DFT results

Crystal & Space group & Theory & Remark & Magnetic moment [μB per formula unit] \\
\hline
BiAc$_3$O$_7$ & Cmcm, no. 63 & HSE & - & 0.00 \\
ZnScH & P4/mmm, no. 123 & r²SCAN & - & 0.00 \\
ThFeAl4 & Cmcm & r²SCAN & - & 0.00 \\
NbTiSi$_3$Sb & Pmmn, no. 59 & r²SCAN & - & 0.00 \\
IrNaK$_2$F$_6$ & Fm-3m, no. 225 & r2SCAN+rVV10 & - & 0.00 \\
AlFe$_3$Li$_4$O$_8$ & P-4m2, no. 115 & r2SCAN+U & - & 0.00 \\
PdFe$_2$Nb$_3$ & Fd-3m, no. 227 & GGA-PBEsol & - & 0.00 \\
LiSeH & Cc, no. 9 & r2SCAN+rVV10 & - & 0.00 \\
TiRhInO$_5$ & R3m, no. 160 & r²SCAN & the magnetic order is undecided & 0.28 \\
NaBa2WO4N & P4mm & r²SCAN & - & 0.00 \\
alpha-NpNa$_2$O$_4$ & - & r²SCAN & - & 0.00 \\
GaLiSiSe$_4$ & I-4, no. 82 & r2SCAN+rVV10 & - & 0.00 \\
SnGaIr$_4$U$_4$ & P4/m, no. 83 & r²SCAN & another spin order may be lower & 6.67 \\
MnSe & P6$_3$/mmc, no. 194 & DFT-LDA & not the ground state & 3.51 \\
CoTiCa$_2$O$_6$ & P4/mmm, no. 123 & GGA-PBEsol & another spin order may be lower & 1.52 \\
Au$_3$Rb$_3$Sb$_2$ & R-3m, no. 166 & r2SCAN+rVV10 & - & 0.00 \\
WCrO$_4$ & Cmmm, no. 65 & r2SCAN+U & - & 0.00 \\
Li$_3$NaI$_4$ & P2$_1$, no. 4 & r2SCAN+rVV10 & - & 0.00 \\
Nd4PdGa6Al6 & Im-3m, no. 229 & r²SCAN & 4f moments left out & 0.00 \\
MnCoNi6 & P4/mmm & DFT-LDA & - & 8.46 \\
AlAuFeTa & F-43m, no. 216 & mBEEF & not the ground state & 1.67 \\
Pb2MnWO6 & P21/c & LC-ωPBE & not the ground state; doubtful & 5.0 \\
Ga5Al3GeO14 & P1 & r²SCAN & - & 0.00 \\
PbEu2S3 & P-3m1 & r2SCAN+rVV10 & - & 14.00 \\